First-principles data

- TiFe4Pd in F-43m: MACE-MPA-0 (machine-learned potential) G_VRH 83.26 GPa, VRH-averaged elastic modulus E 213.2 GPa, C11 254.2 GPa, C12 115.1 GPa, C44 93.92 GPa, ν_H 0.280
- Ta2Mo2CN3 in Pm: MACE-MPA-0 (machine-learned potential) G_VRH 139.2 GPa, VRH-averaged elastic modulus E 370.4 GPa, ν_H 0.330, polycrystalline longitudinal sound velocity 6.803 km/s, aggregate shear-wave velocity V_S 3.426 km/s, Debye temperature (elastic) 520.1 K
- K2ZnO2 in No. 139: PBEsol G_VRH 15.56 GPa, VRH-averaged elastic modulus E 40.56 GPa, C11 47.25 GPa, C12 19.87 GPa, C13 23.57 GPa
- Ti7FeN2 in Fm-3m: MACE-MPA-0 (machine-learned potential) (remark: not the ground state) G_VRH 66.49 GPa, VRH-averaged elastic modulus E 173.9 GPa, C11 232.3 GPa, C12 109.7 GPa, C44 70.20 GPa, ν_H 0.307
- TiGeO4 in No. 82: vdW-DF2 G_VRH 9.89 GPa, VRH-averaged elastic modulus E 22.78 GPa, C11 30.59 GPa, C12 -10.92 GPa, C13 7.66 GPa
- CaLaSn4 in F-43m: MACE-MPA-0 (machine-learned potential) G_VRH 5.72 GPa, VRH-averaged elastic modulus E 16.46 GPa, C11 55.97 GPa, C12 39.91 GPa, C44 4.54 GPa, ν_H 0.439
- Rb2GeH5F in I4mm: PBEsol G_VRH 8.90 GPa, VRH-averaged elastic modulus E 22.91 GPa, C11 35.36 GPa, C12 12.42 GPa, C13 11.00 GPa
- PdPtNiSi3 in R3m: PET-OMat-S (machine-learned potential) G_VRH 28.06 GPa, VRH-averaged elastic modulus E 78.73 GPa, C11 166.7 GPa, C12 130.0 GPa, C13 104.4 GPa, C33 204.4 GPa
- CaZn3O4 in No. 166: rigid-ion Morse (force field) G_VRH 87.42 GPa, VRH-averaged elastic modulus E 222.4 GPa, C11 263.9 GPa, C12 113.0 GPa, C13 100.6 GPa, C33 310.0 GPa
- LaCN2F in No. 11: PBEsol G_VRH 39.51 GPa, VRH-averaged elastic modulus E 103.9 GPa, ν_H 0.314, polycrystalline longitudinal sound velocity 5.399 km/s, aggregate shear-wave velocity V_S 2.810 km/s, Debye temperature (elastic) 396.8 K
- Lu2ZnGe2 in No. 71, keeping the Lu2ZnSi2 lattice: MACE-MPA-0 (machine-learned potential) G_VRH 64.09 GPa, VRH-averaged elastic modulus E 162.5 GPa, ν_H 0.268, polycrystalline longitudinal sound velocity 4.539 km/s, aggregate shear-wave velocity V_S 2.557 km/s, Debye temperature (elastic) 317.4 K
- TaCo3 in No. 194: EAM (force field) G_VRH 78.61 GPa, VRH-averaged elastic modulus E 211.7 GPa, C11 346.2 GPa, C12 189.9 GPa, C13 162.3 GPa, C33 347.2 GPa
- Mg2Y2O5 in No. 194, keeping the Mg2Sc2O5 lattice: r²SCAN G_VRH 41.05 GPa, VRH-averaged elastic modulus E 116.0 GPa, C11 329.3 GPa, C12 285.4 GPa, C13 127.2 GPa
- LaSi2Al2 in No. 139: PET-MAD-S 1.6 (machine-learned potential) G_VRH 17.16 GPa, VRH-averaged elastic modulus E 48.26 GPa, C11 109.2 GPa, C12 83.82 GPa, C13 70.10 GPa, C33 108.8 GPa
- Fr2TaOCl5 in I4mm: PET-MAD-S 1.6 (machine-learned potential) G_VRH 7.16 GPa, VRH-averaged elastic modulus E 18.58 GPa, C11 29.23 GPa, C12 6.49 GPa, C13 10.64 GPa, C33 24.06 GPa
- EuNiZnAl2 in No. 107: PET-OMat-S (machine-learned potential) G_VRH 32.13 GPa, VRH-averaged elastic modulus E 83.99 GPa, C11 104.5 GPa, C12 50.77 GPa, C13 60.12 GPa, C33 102.5 GPa